Simulation summary

orthorhombic K$_2$Li$_2$TiSe$_4$ (space group C222, orthorhombic) / DFT (r2SCAN) / unit cell volume (18 atoms): 489.3 Å³
monoclinic CuNiCo$_3$O$_8$ (space group Cm, monoclinic) / r2SCAN+U / unit cell volume: 254.8 Å³ / number of formula units Z: 2 / volume per atom: 9.800 Å³
orthorhombic Ta$_3$NbP$_4$ (space group Pmm2, orthorhombic) / PET-OMat-S (machine-learned potential) / volume of the conventional unit cell: 128.1 Å³ / number of formula units Z: 1 / volume per atom: 16.01 Å³
monoclinic Al$_5$PAs$_4$ (space group Cm, monoclinic) / MACE-MPA-0 (machine-learned potential) / unit cell volume: 456.2 Å³ / number of formula units Z: 2
NbRhTe5 (space group Cmcm) / r2SCAN+rVV10 / volume of the unit cell: 759.6 Å³ / number of formula units Z: 4
tetragonal Rh$_3$Ru$_5$ (space group I-4m2, tetragonal) / BEEF-vdW / cell volume: 224.7 Å³ / number of atoms in the cell: 16 / volume per atom: 14.05 Å³
Mo2Al3B2 (space group Cmmm) / DFT (r2SCAN) / volume of the unit cell (14 atoms): 169.1 Å³
monoclinic Ba$_2$Ir$_2$S$_5$ (space group P2$_1$/m, monoclinic) / DFT (r2SCAN) / unit cell volume: 864.7 Å³ / number of formula units Z: 4 / volume per atom: 24.02 Å³
KNaMg2H6 (space group Pmma) / DFT-PBEsol / conventional cell volume (20 atoms): 238.4 Å³
hexagonal MgWO$_4$ (space group P6$_3$mc, hexagonal) / hybrid DFT (HSE06) / volume of the unit cell (12 atoms): 312.2 Å³ / volume per atom: 26.02 Å³
hexagonal AgAl (space group P-6m2, hexagonal) / PW91 / volume of the unit cell (Z = 1): 34.33 Å³
tetragonal Sc$_5$PdNi$_4$ (space group P4/mmm, tetragonal) / DFT-PBEsol / volume of the unit cell (10 atoms): 156.7 Å³
hexagonal Ni$_3$Au$_2$Bi (space group P-6m2, hexagonal) / HISS / unit-cell volume (Z = 1): 98.85 Å³ / volume per atom: 16.48 Å³
Th2N2Te (space group I4/mmm) / DFT (r2SCAN) / unit cell volume: 221.9 Å³ / number of formula units Z: 2 / volume per atom: 22.19 Å³
tetragonal ZnGeP$_2$ (space group P-4m2, tetragonal) / DFT (LDA) / volume of the unit cell: 77.49 Å³ / number of atoms in the cell: 4 / volume per atom: 19.37 Å³
orthorhombic K$_2$V$_2$HCl$_5$ (space group Amm2, orthorhombic) / r2SCAN+rVV10 / volume of the conventional unit cell (20 atoms): 450.0 Å³ / volume per atom: 22.50 Å³